With DFT (r2SCAN), we obtain for Sr2Pd6As (No. 12) a total magnetic moment per formula unit of 0.00 μB.

With hybrid DFT (HSE06), we obtain for AgAlS2 (Pmn21) a total magnetic moment of 0.00 μB/formula unit.

Calculations on Fe5B2Si (I4/mcm) with AM05 yield a total spin moment per formula unit of 8.77 μB.

With PBE+U, we obtain for GdEuP6 (No. 12) (remark: another spin order may be lower) a total magnetic moment of 14.11 μB/formula unit.